{"formula": "monoclinic Sr2PdI", "sg": "P2_1/m, #11", "xc": "PET-OMat-S (machine-learned potential)", "bulk modulus [GPa]": 25}